Computed values

## Ti3Co4 [I4/mmm]
DFT-PBEsol results
unit cell volume (Z = 2): 176.1 Å³

## Ta2Nb4As3Sb3 [Cm]
DFT-r2SCAN results
conventional cell volume: 465.2 Å³
number of atoms in the cell: 24

## Ag3BiSe3 [R3c]
r2SCAN+rVV10 results
conventional cell volume (hexagonal axes, Z = 6): 1008 Å³

## PbSiCl6 [C2]
optB88-vdW results
unit cell volume (16 atoms): 459.6 Å³

## InScGe2O7 [C2]
DFT-r2SCAN results
unit cell volume (22 atoms): 281.5 Å³

## barium orthotitanate (Ba2TiO4) [P2_1/c]
vdW-DF3-opt2 results
conventional cell volume: 491.4 Å³
number of formula units Z: 4

## ScNbN2 [R3m]
DFT-r2SCAN results
volume of the unit cell (hexagonal axes): 131.5 Å³
number of formula units Z: 3

## Ca2CoAlO5 [P1]
DFT-r2SCAN results
unit-cell volume (Z = 4): 418.0 Å³

## RuCu [P-6m2]
DFT-PBEsol results
unit cell volume: 25.31 Å³
number of formula units Z: 1

## ScTa6Ge [Cmcm]
DFT-r2SCAN results
cell volume (160 atoms): 2942 Å³

## La5Sb [Cmmm]
DFT-r2SCAN results
volume of the conventional unit cell (12 atoms): 405.1 Å³

## CdMgSeTe [P4/mmm]
DFT-PBEsol results
volume of the unit cell: 96.02 Å³
number of formula units Z: 1
volume per atom: 24.00 Å³

## Ba5As2OSe [P4/mmm]
DFT-PBEsol results
unit cell volume: 305.3 Å³
number of formula units Z: 1
volume per atom: 33.93 Å³

## Mn4CoPd [P4/mmm]
DFT-r2SCAN results
remark: doubtful: it relaxed to a cell whose proportions differ from the given one's by over 8%
volume of the unit cell: 88.29 Å³
number of atoms in the cell: 6

## MgMoF6 [Fm-3m]
DFT-PBEsol results
volume of the unit cell (Z = 4): 483.7 Å³

## Ba2CuO3 [Immm]
DFT-r2SCAN results
unit cell volume: 204.2 Å³
number of formula units Z: 2
volume per atom: 17.02 Å³